Cr2SiO4 in P42/mcm was studied in r²SCAN+U, where its unit-cell volume equals 166.3 Å³ and its number of atoms in the cell equals 14.
Sr6Sn2NF in Fm-3m was studied in r2SCAN, where its cell volume V equals 1137 Å³ and its number of atoms in the cell equals 40.
Within PET-OMat-S+D3(BJ) (machine-learned potential), NaCaAsO4 in I-4 is found to have a volume of the conventional unit cell (Z = 2) of 245.9 Å³ and a volume per atom of 17.57 Å³.
Within PBEsol, CsLaCl4 in R-3m is found to have a conventional cell volume (hexagonal axes, 18 atoms) of 585.8 Å³.
Within r2SCAN, AcRuPN in P4/nmm is found to have a conventional cell volume (Z = 2) of 134.6 Å³.
Within PBEsol, NbTaMo2 in Cmmm is found to have a volume of the conventional unit cell of 130.5 Å³ and a number of atoms in the cell of 8.
Within PET-OMAD-S (machine-learned potential), ZrV2CuN in P4/mmm is found to have a unit cell volume (5 atoms) of 65.50 Å³.
LiTh2S3 in P-3m1 was studied in r2SCAN, where its unit cell volume (Z = 1) equals 134.3 Å³.
Within r2SCAN, MgZr(BO3)2 in R-3 is found to have a volume of the conventional unit cell (hexagonal axes) of 296.7 Å³, a number of atoms in the cell of 30 and a volume per atom of 9.890 Å³.
AlGeSbTe in P3m1 was studied in r2SCAN, where its unit-cell volume (4 atoms) equals 128.0 Å³.
Within PBEsol, In5P3Sb2 in Imm2 is found to have a unit-cell volume of 575.0 Å³ and a number of formula units Z of 2.
Within PET-OMat-S (machine-learned potential), Rb2InScSe4 in I-42m is found to have a conventional cell volume (16 atoms) of 510.6 Å³ and a volume per atom of 31.91 Å³.
Within r2SCAN, CuYO2 in C2/m is found to have a unit-cell volume of 122.8 Å³ and a number of atoms in the cell of 8.
cubic Ag2O in Pn-3m was studied in PBEsol, where its unit cell volume equals 104.1 Å³, its number of atoms in the cell equals 6 and its volume per atom equals 17.35 Å³.
Within PBE, NbTiO4 in Cmmm is found to have a unit cell volume of 135.9 Å³ and a number of formula units Z of 2.
Tl2PtCl6 in Fm-3m was studied in PET-OMAD-S (machine-learned potential), where its cell volume V equals 905.3 Å³, its number of atoms in the cell equals 36 and its volume per atom equals 25.15 Å³.
Pb2CdSe3 in C2/m was studied in PBEsol (remark: doubtful: it relaxed to a cell whose proportions differ from the given one's by over 8%), where its cell volume equals 316.5 Å³ and its number of atoms in the cell equals 12.
Within GFN1-xTB (tight binding), In2Al2P3As in P3m1 is found to have a unit cell volume (8 atoms) of 189.6 Å³.
Within PBEsol, Nb2RuN in P-6m2 is found to have a volume of the unit cell (4 atoms) of 52.98 Å³.
Within SOGGA, AlPO4 in P21 is found to have a unit cell volume (Z = 2) of 188.8 Å³.
Within r2SCAN, Hf2GeN4 in Imma is found to have a unit-cell volume of 681.5 Å³, a number of formula units Z of 8 and a volume per atom of 12.17 Å³.
Within PET-OMat-S (machine-learned potential), IrPdSi2 in Pmn21 is found to have a cell volume V of 118.1 Å³ and a number of atoms in the cell of 8.
Within MACE-MPA-0 (machine-learned potential), Ag in Cmcm is found to have a conventional cell volume of 72.10 Å³ and a number of atoms in the cell of 4.
Within r2SCAN, Ni3GeS4 in Pc is found to have a cell volume (16 atoms) of 260.8 Å³.